formula, space group, case, functional, remark, electronic specific heat coefficient [mJ/(mol K²)]
Co3NiSe7S, "Cm, #8", -, PBEsol+DMFT, -, 18.44
NbPt2, Immm, "(100) surface, 4.2 Å film", PBEsol+DMFT, -, 9.249
RuCu4Au4, "I4/mmm, #139", fixed RuCu4Ni4 cell, PBEsol+DMFT, -, 16.542
SrMoAsO2, "P4/mmm, #123", -, PBEsol+DMFT, -, 5.490
CrCo5, "Cmmm, #65", -, PBEsol+DMFT, -, 37.704
VCo8, "I4/mmm, #139", -, PBEsol+DMFT, -, 78.894
Sc2CoRh3Sn2, Fmmm, -1.5% uniaxial strain along [100], PBEsol+DMFT, -, 15.632
Hf2Zr2VSe10, "C2/m, #12", "sheet, 1-layer-thick film", PBEsol+DMFT, -, 52.20
Ta5Nb4, "I4/mmm, #139", -, PBEsol+DMFT, -, 29.556
Ti2Co4CuAg, P4/mmm, at 10 GPa, PBEsol+DMFT, "doubtful: the k-mesh, or the interpolation on it, may be too coarse", 48.576
titanium diselenide (TiSe2), "R-3m, #166", under 4 GPa pressure, PBEsol+DMFT, -, 2.145
CaCuFeGe2, "I-4m2, #119", biaxially strained by -1.2% in the (001) plane, PBEsol+DMFT, not the ground state, 29.095
MoAlO4, Cmmm, -, PBEsol+DMFT, -, 4.902
Sr2RhGaN, "P4/mmm, #123", -, PBEsol+DMFT, -, 8.075
VPt2Ni2, "C2/m, #12", -, PBEsol+DMFT, -, 20.920
Ta4Rh, I4/m, -, PBEsol+DMFT, -, 8.585
L12 TaCo3, Pm-3m, +2.25% shear strain between [001] and [110], PBEsol+DMFT, -, 11.616
W3VC4, "Amm2, #38", -, PBEsol+DMFT, -, 9.472
Fe2PdPtTe8, "C2/m, #12", biaxially strained by -1% in the (001) plane, PBEsol+DMFT, -, 42.79
WCoP, P-62m, -, PBEsol+DMFT, -, 6.006
ZrPd2Ga, "P63/mmc, #194", -, PBEsol+DMFT, -, 7.380
HfRu2Al, R-3m, -, PBEsol+DMFT, -, 9.084
Mn5Pt, "Cmmm, #65", applied [001]–[100] shear of +2.25%, PBEsol+DMFT, -, 68.70
Mn3Ni, "Pm-3m, #221", -, PBEsol+DMFT, -, 25.152